DFT results

Formula, Space group, Method, Result
La2MgGaN, #123, DFT-r2SCAN, resistivity times mean free path along worst axis 46.2 ×10⁻¹⁶ Ω m²
V8Mn, #139, DFT-r2SCAN, resistivity times mean free path along worst axis 7.48 ×10⁻¹⁶ Ω m²; spin polarisation of current 16 %
SrNi2Sn, #51, DFT-r2SCAN, resistivity times mean free path along worst axis 18.6 ×10⁻¹⁶ Ω m²
Th2Mn2Si2C, C2/m, DFT-r2SCAN, resistivity times mean free path along worst axis 33.3 ×10⁻¹⁶ Ω m²
Ti3SnB, #194, DFT-r2SCAN, resistivity times mean free path along worst axis 31.5 ×10⁻¹⁶ Ω m²
Ca3Cu5Ga6, #59, DFT-r2SCAN, resistivity times mean free path along worst axis 31.0 ×10⁻¹⁶ Ω m²
La6ZnAl5, #65, DFT-r2SCAN, resistivity times mean free path along worst axis 28.9 ×10⁻¹⁶ Ω m²
CaRuBN, #129, DFT-r2SCAN, resistivity times mean free path along worst axis 239 ×10⁻¹⁶ Ω m²; spin polarisation of current 14 %
Pd3Te2, #63, DFT-r2SCAN, resistivity times mean free path along worst axis 21.4 ×10⁻¹⁶ Ω m²
Y2Au3Al, Fmmm, DFT-r2SCAN, resistivity times mean free path along worst axis 15.9 ×10⁻¹⁶ Ω m²
TiMo5, Cmmm, DFT-r2SCAN, resistivity times mean free path along worst axis 7.94 ×10⁻¹⁶ Ω m²
Ni3Pd3Se8, R-3m, DFT-r2SCAN, resistivity times mean free path along worst axis 22.8 ×10⁻¹⁶ Ω m²; spin polarisation of current 26 %
BaSr2CaCu, #123, DFT-r2SCAN, resistivity times mean free path along worst axis 31.3 ×10⁻¹⁶ Ω m²
LaNiP, I41md, DFT-r2SCAN, resistivity times mean free path along worst axis 48.3 ×10⁻¹⁶ Ω m²
V2Co4Ni3, #12, DFT-r2SCAN, resistivity times mean free path along worst axis 15.2 ×10⁻¹⁶ Ω m²; spin polarisation of current -6 %
Nb3IrN, #63, DFT-r2SCAN, resistivity times mean free path along worst axis 15.9 ×10⁻¹⁶ Ω m²
Hf2GaAl, #38, DFT-r2SCAN, resistivity times mean free path along worst axis 20.8 ×10⁻¹⁶ Ω m²
Sr2Cu4AlSi3, #115, DFT-r2SCAN, resistivity times mean free path along worst axis 16.5 ×10⁻¹⁶ Ω m²
Nb5B2Sb, I4/mcm, DFT-r2SCAN, resistivity times mean free path along worst axis 36.3 ×10⁻¹⁶ Ω m²
CrRh2Pd, P4/mmm, DFT-r2SCAN, resistivity times mean free path along worst axis 15.7 ×10⁻¹⁶ Ω m²
Mn5Ga6, C2/m, DFT-r2SCAN, resistivity times mean free path along worst axis 23.0 ×10⁻¹⁶ Ω m²
Cu15Zn4Ge, P4/mmm, DFT-r2SCAN, resistivity times mean free path along worst axis 9.65 ×10⁻¹⁶ Ω m²
Ti2Se3, C2/c, DFT-r2SCAN, resistivity times mean free path along worst axis 93.8 ×10⁻¹⁶ Ω m²
Ba3In2Al, P21/c, DFT-r2SCAN, resistivity times mean free path along worst axis 86.2 ×10⁻¹⁶ Ω m²
Sc3ZrGe2C2, #156, DFT-r2SCAN, resistivity times mean free path along worst axis 613 ×10⁻¹⁶ Ω m²
Mg3RuRh2Sn3, #189, DFT-r2SCAN, resistivity times mean free path along worst axis 17.5 ×10⁻¹⁶ Ω m²
ScAgAu2Zn2, #164, DFT-r2SCAN, resistivity times mean free path along worst axis 13.8 ×10⁻¹⁶ Ω m²
VIrPtZn, #99, DFT-r2SCAN, resistivity times mean free path along worst axis 26.0 ×10⁻¹⁶ Ω m²
Ti4CoGa, #124, DFT-r2SCAN, resistivity times mean free path along worst axis 23.9 ×10⁻¹⁶ Ω m²; spin polarisation of current 1 %
V6Au, R-3, DFT-r2SCAN, resistivity times mean free path along worst axis 15.7 ×10⁻¹⁶ Ω m²
MgAl, #63, DFT-r2SCAN, resistivity times mean free path along worst axis 9.99 ×10⁻¹⁶ Ω m²
ZnInAl, #6, DFT-r2SCAN, resistivity times mean free path along worst axis 15.7 ×10⁻¹⁶ Ω m²